Simulation summary

Task: estimate the PET-OMat-S (machine-learned potential) result for Cr₇Ge (I4/mmm).
Answer: cell volume (Z = 2) 191.9 Å³ and volume per atom 11.99 Å³

Task: estimate the PBEsol result for CoPt₃ (P4/mmm).
Answer: cell volume 55.94 Å³ and number of atoms in the cell 4